First-principles data

We ran r2SCAN with spin–orbit coupling on holes in NaMgSb (space group P4/nmm) and found that its largest ratio of power factor to scattering time at 300 K with a thermopower of at least 100 μV/K in magnitude is 12 ×10¹⁰ W/(m K² s).
When electrons in beta-SnB₄O₇ is calculated with r2SCAN with spin–orbit coupling, the (PF/τ)_max (300 K) is 3.3 ×10¹⁰ W/(m K² s), the (PF/τ)_max (600 K) is 9.4 ×10¹⁰ W/(m K² s) and the (PF/τ)_max (900 K) is 15 ×10¹⁰ W/(m K² s).
When electrons in InSbSe (space group Cm) is calculated with HSE06 with spin–orbit coupling, the (PF/τ)_max (300 K) is 8.7 ×10¹⁰ W/(m K² s), the (PF/τ)_max (600 K) is 29 ×10¹⁰ W/(m K² s) and the (PF/τ)_max (900 K) is 48 ×10¹⁰ W/(m K² s).
We ran r2SCAN with spin–orbit coupling on holes in AgAsS2 (space group R-3) and found that its (PF/τ)_max (300 K) is 25 ×10¹⁰ W/(m K² s), its (PF/τ)_max (600 K) is 35 ×10¹⁰ W/(m K² s) and its (PF/τ)_max (900 K) is 39 ×10¹⁰ W/(m K² s).